LiGdNiPb in F-43m by r2SCAN -> VB1–VB2 splitting in the spin channel of the VBM 0.00 eV
Rh2VSn in I4/mmm by r2SCAN -> principal EFG component Vzz at the Sn site -0.70 ×10²¹ V/m², ηQ(Sn) 0.00